Task: estimate the HSE result for the Mg_Al–S_N pair in wurtzite AlN (P6_3mc).
Answer: donor level (+/0) above Ev 0.28 eV and donor level (+/0) below Ec 5.32 eV